Computed values

Compound  Space group  Functional  Net magnetic moment [μB per formula unit]
MnCo₃B  #221  DFT (r2SCAN)  6.83